First-principles data

Task: estimate the r2SCAN+U result for orthorhombic MgCoSiO4 (Pnma).
Answer: averaged Mg self-IFC 153 N/m, averaged Co self-IFC 190 N/m, averaged Si self-IFC 729 N/m and averaged O self-IFC 289 N/m

Task: estimate the r2SCAN+rVV10 result for monoclinic ZrTiS4 (C2/m).
Answer: band-gap shift per unit pressure -142 meV/GPa, calculated change in band gap per unit volumetric strain 4.42 eV and bulk modulus under hydrostatic loading 31.1 GPa

Task: estimate the r2SCAN meta-GGA result for tetragonal Cu4ScTe4 (I-42m).
Answer: colour parameter L* 65, redness (a*) -6, CIELAB b* (+ yellow, − blue) -4 and C* (CIELAB color) 7

Task: estimate the r2SCAN+SOC result for tetragonal ScHf2Cu3 (P4/mmm) (keeping the ScHf2Rh3 lattice).
Answer: density of states within about 0.2 eV of the Fermi energy 1.067 states/eV per atom

Q: What does r2SCAN+rVV10 give for BaGa2SiSe6 (P1)?
A: The elastic shear modulus is 17.3 GPa, the Young modulus is 44.6 GPa, the lateral contraction ratio ν is 0.29, the mass per unit volume is 4.94 g/cm³, the bulk modulus under hydrostatic loading is 34.2 GPa and the universal elastic anisotropy index is 2.1.
Measurements on BaGa2SiSe6 (trigonal, R3) find a density of 4.984 g/cm³ (X-ray density).

Q: What does r2SCAN+rVV10 give for orthorhombic CsLaI4 (Cmc2_1)?
A: The main component V_zz of the EFG tensor at Cs is 3.95 ×10²¹ V/m², the asymmetry parameter of the electric field gradient at Cs is 0.48, the magnitude of the Cs quadrupole coupling constant is 0.328 MHz, the maximum cesium nuclear quadrupole resonance (NQR) frequency is 0.069 MHz, the main component V_zz of the EFG tensor at La is 6.63 ×10²¹ V/m² and the asymmetry parameter of the electric field gradient at La is 0.33.

Task: estimate the r2SCAN+U result for triclinic MnCrWO6 (P-1).
Answer: main component V_zz of the EFG tensor at Cr -1.29 ×10²¹ V/m², asymmetry parameter of the electric field gradient at Cr 0.47, magnitude of the Cr quadrupole coupling constant 4.68 MHz, maximum chromium nuclear quadrupole resonance (NQR) frequency 2.42 MHz, main component V_zz of the EFG tensor at W 11.0 ×10²¹ V/m² and asymmetry parameter of the electric field gradient at W 0.50

Task: estimate the MGGAC result for trigonal Li3CeSb2 (P-3m1).
Answer: calculated bandgap energy 0.49 eV